When CaRhSiN (P4/nmm) is calculated with PET-OMAD-S (machine-learned potential), the unit-cell volume (8 atoms) is 122.7 Å³.